{"compound": "Be2Si2Sb3P", "space_group": "C2", "method": "r2SCAN+rVV10", "magnetic moment per formula unit [μB]": 0.00}
{"compound": "BeGeAsP", "space_group": "Cc", "method": "DFT (r2SCAN)", "total spin moment [μB/formula unit]": 0.00}
{"compound": "CaLaSi4", "space_group": "I-4m2", "method": "DFT (r2SCAN)", "total spin moment [μB/formula unit]": 0.00}
{"compound": "Al2Mo", "space_group": "P6222", "method": "DFT (r2SCAN)", "net moment [μB/formula unit]": 0.00}
{"compound": "bismuth metasilicate (Bi2SiO5)", "space_group": "Cmc21", "method": "r2SCAN+rVV10", "magnetic moment per formula unit [μB]": 0.00}
{"compound": "MoTaAs2", "space_group": "P-6m2", "method": "DFT (r2SCAN)", "net moment [μB/formula unit]": 0.00}
{"compound": "Lu5IrTl2", "space_group": "I4/mcm", "method": "DFT (r2SCAN)", "remark": "the magnetic order is undecided", "net magnetic moment [μB per formula unit]": 1.22}
{"compound": "dimagnesium diphosphate (Mg2P2O7)", "space_group": "P42/ncm", "method": "r2SCAN+rVV10", "total magnetic moment per formula unit [μB]": 0.00}
{"compound": "RuCo8Ge8Te7", "space_group": "P1", "method": "DFT (r2SCAN)", "total spin moment [μB/formula unit]": 0.00}
{"compound": "RhMg3", "space_group": "P-1", "method": "DFT (PBEsol)", "total moment μ_tot [μB per formula unit]": 0.00}
{"compound": "Ir14Cs5O28", "space_group": "P-6", "method": "DFT (r2SCAN)", "remark": "the magnetic order is undecided", "total spin moment per formula unit [μB]": 8.99}
{"compound": "CoFeIr8", "space_group": "Cmmm", "method": "DFT (PBEsol)", "remark": "another spin order may be lower", "magnetic moment [μB/formula unit]": 3.18}
{"compound": "half-Heusler PtTmSb", "method": "DFT (r2SCAN)", "remark": "other calculations of this phase find no net moment", "net magnetic moment [μB per formula unit]": 1.78}
{"compound": "Co4SrLiP4", "space_group": "P4/mmm", "method": "DFT (r2SCAN)", "remark": "the magnetic order is undecided", "net moment per formula unit [μB]": 1.22}
{"compound": "NiCo3Fe2", "space_group": "P4mm", "method": "BLYP", "remark": "another spin order may be lower", "total magnetic moment [μB/formula unit]": 10.38}
{"compound": "α-anhydrous magnesium chloride", "space_group": "R-3m", "method": "DFT (r2SCAN)", "magnetic moment per formula unit [μB]": 0.00}
{"compound": "MnHf5As4", "space_group": "C2/m", "method": "DFT (PBE)", "remark": "another spin order may be lower", "net moment per formula unit [μB]": 1.48}
{"compound": "AuPtLi2", "space_group": "Fm-3m", "method": "r2SCAN+rVV10", "magnetic moment [μB/formula unit]": 0.00}
{"compound": "eta-carbide Al2NiTi3C", "method": "DFT (r2SCAN)", "total moment μ_tot [μB per formula unit]": 0.00}
{"compound": "TiNbMo", "space_group": "Pmn21", "method": "DFT (r2SCAN)", "magnetic moment [μB/formula unit]": 0.00}
{"compound": "CoV4Te4", "space_group": "I4/m", "method": "DFT (PBEsol)", "remark": "the magnetic order is undecided", "net moment [μB/formula unit]": 0.65}
{"compound": "cubic perovskite MoBaO3", "method": "DFT (PBEsol)", "net magnetic moment per f.u. [Bohr magnetons]": 0.00}
{"compound": "Ni4Pt2FeMn", "space_group": "Pmm2", "method": "DFT (r2SCAN)", "remark": "another spin order may be lower", "net magnetic moment [μB/formula unit]": 10.65}
{"compound": "chalcopyrite copper gallium ditelluride", "method": "r2SCANh", "magnetic moment per formula unit [μB]": 0.00}